Calculated properties

* hexagonal lanthanum nickel gallium boride (LaNi3GaB) [P6/mmm]: r2SCAN meta-GGA mean imaginary dielectric constant ε₂ due to interband transitions at wavelengths of 800 to 2500 nm 25
* trigonal calcium magnesium copper antimonide (Ca3Mg2Cu2Sb4) [P-3m1]: r2SCAN+rVV10 and r2SCAN mean longitudinal optical phonon energy 23 meV
* monoclinic hafnia [P21/c], O_i: r2SCAN with HSE06 band edges transition level ε(+/2+) measured from the VBM 0.60 eV, transition level ε(+/2+) measured down from the CBM 5.08 eV, transition level ε(0/+) measured from the VBM 1.00 eV, transition level ε(0/+) measured down from the CBM 4.69 eV, transition level ε(2-/0) measured from the VBM 2.32 eV, transition level ε(2-/0) measured down from the CBM 3.36 eV
* zircon-type dysprosium arsenate, temp. 300 K: r2SCAN meta-GGA median mean free path of heat carriers 52 nm, median heat-carrier speed 3.1 km/s, median relaxation time of heat-carrying phonons 16 ps
* Mn(HSO4)2 [P21/c]: r2SCAN+U V/N 12.1 A^3/atom
* tetragonal BeCdGe2Bi4 [I-4]: HSE06 hybrid DFT electronic DOS in a window of about ±0.2 eV centered on the Fermi energy 0.048 states/eV per atom
* tetragonal SrHfO3 [I4/mcm], neutral Sr vacancy, Sr-rich: r2SCAN meta-GGA formation energy E_f 9.66 eV
* monoclinic cesium lead beryllium selenide (Cs2PbBe2Se4) [C2/m]: r2SCAN+rVV10 shifted to the HSE06 gap calculated absorption onset energy minus bandgap 0.61 eV, lowest photon energy with direct absorption coefficient α_dir ≥ 10 μm⁻¹ 3.59 eV, absorption coefficient at 589 nm from direct transitions 0.19 per μm, limiting efficiency of a 0.5-micrometre-thick solar cell based on the direct absorption spectrum 11.4 %
* trigonal InAlB2N4 [P3m1]: DFT (PBEsol) direction-averaged hole mass mh (harmonic mean) 0.609 m_0, Voigt–Reuss–Hill shear modulus 82.52 GPa, Young's modulus (Voigt–Reuss–Hill average) 220.0 GPa, elastic stiffness coefficient c11 295.4 GPa, elastic stiffness coefficient c12 182.2 GPa
* CrB-type nickel monoboride, temp. 600 K: r2SCAN meta-GGA median mean free path of heat carriers 16 nm, median heat-carrier speed 3.5 km/s, median relaxation time of heat-carrying phonons 4.3 ps
* SrMg2As2(10-11)/cubic GaN(110) heterostructure: r2SCAN+rVV10 with HSE06 band edges valence band offset ΔEv (positive if lower in the substrate) 1.38 eV, conduction band offset ΔEc (positive if lower in the substrate) 0.232 eV
* orthorhombic NdMn6Sn6 intermetallic [Immm]: r2SCAN meta-GGA (remark: 4f levels left out) N(EF) with SOC 0.60 per eV per atom
* orthorhombic SrGe2O5 [Cmce]: HSE06 hybrid DFT calculated direct gap Eg^dir 4.16 eV, density ρ 5.66 g/cm³
* rhombohedral Ge2Se3 [R-3m]: rev-vdW-DF2 net spin moment 0.00 μB per atom
* orthorhombic BiAl2SbO8 [Cmmm], temp. 300 K: r2SCAN meta-GGA median mean free path of heat carriers 78 nm, median heat-carrier speed 3.7 km/s, median relaxation time of heat-carrying phonons 18 ps
* orthorhombic BaAuSF [Cmme]: r2SCAN meta-GGA energy above hull (E_hull) 0.0 meV per atom, E_coh 4.60 eV/atom, density ρ 7.18 g/cm³, SOC-corrected formation energy -2.272 eV/atom
* hcp erbium metal: r2SCANh (remark: 4f moments left out) Er spin moment 0.40 μ_B [experiment: ordered moment = 9 μB (hcp, for Er, neutron diffraction)]
* tetragonal Pr5GeSi2 [I4/mcm], gap: HSE06, wavelength: 365, period: 100, width: 30, height: 150: PBEsol, with independent particles real part of the film's complex refractive index at 365 nm 2.59, k_film(365 nm) 2.58
* monoclinic cadmium tin zinc telluride (CdSnZn2Te4) [C2/m], (100) facet, film thickness 6.8 Å: optPBE-vdW vacuum work function 4.84 eV
* rhombohedral sodium tantalum niobium oxide (Na2TaNbO6) [R3]: RS-DDH calculated VBM–CBM gap 4.72 eV
* trigonal PdPtCu intermetallic [P3m1]: r2SCAN meta-GGA calculated VBM–CBM gap 0.00 eV
* Na2Ge3P3 [P-1], Ba substituting for Na (12-fold site), 1 in 8: DFT (PBEsol) energy of substitution -0.59 eV
* GeAs2Se4 [R-3m], electrons: HSE06 with spin–orbit coupling maximum power factor divided by relaxation time at 300 K 19 ×10¹⁰ W/(m K² s), maximum power factor divided by relaxation time at 600 K 68 ×10¹⁰ W/(m K² s), maximum power factor divided by relaxation time at 900 K 120 ×10¹⁰ W/(m K² s)
* monoclinic Ca8Ag2Ga intermetallic [Cm]: r2SCAN meta-GGA plasma frequency 1.90 eV, rms Fermi velocity ⟨v_F²⟩^(1/2) 2.81 ×10⁵ m/s, bulk resistivity × electron mean free path 41.5 ×10⁻¹⁶ Ω m², plasma frequency along the direction where it is lowest 1.72 eV, largest intraband plasma frequency 2.08 eV, ρλ along the most favorable axis 34.0 ×10⁻¹⁶ Ω m²
* monoclinic rubidium potassium sodium chloride (RbK2NaCl4) [P2/m]: TM direction-averaged hole mass mh (harmonic mean) 1.557 m_0
* orthorhombic Cu2FeSiS4 [Pmn21]: r2SCAN meta-GGA average linear thermal expansion coefficient at 300 K 8.6 ppm/K, mean αL (300–1000 K) 9.7 ppm/K, direction-averaged linear thermal expansivity at 300 K from a full quasi-harmonic calculation 9.0 ppm/K, Grüneisen parameter γ at 300 K 1.07, (∂P/∂T)_V at 300 K 2.2 MPa/K, ΔVZP/V_static 0.61 % of volume
* Cd4ZnS5 [I-4]: HSE06 hybrid DFT calculated direct gap Eg^dir 2.28 eV
* cubic zirconium carbide (Zr8C5) [P4332]: r2SCAN meta-GGA single-crystal elastic constant C11 254 GPa, single-crystal elastic constant C12 100 GPa, single-crystal elastic constant C44 115 GPa
* orthorhombic Pd5Al3 intermetallic [Pbam], Ga_Al (8-fold site), 1 out of 12: HSE06 hybrid DFT electronic DOS in a window of about ±0.4 eV centered on the Fermi energy 0.271 states/eV per atom
* CaBe2Ge2-type YIr2Si2, (100) facet, YIr2Si2 termination above YIr2Si2: r2SCAN meta-GGA isotropic surface stress f (tensile positive) 2.4 N/m
* tetragonal magnesium cadmium zinc selenide (MgCdZn2Se4) [I-42m]: DFT (PBEsol) (remark: doubtful) static relative permittivity 9.7
* monoclinic titanium niobium iodide (TiNbI6) [C2/m]: r2SCAN+U+rVV10 energy above hull (E_hull) 38 meV per atom, density ρ 5.07 g/cm³, SOC-corrected formation energy -0.730 eV/atom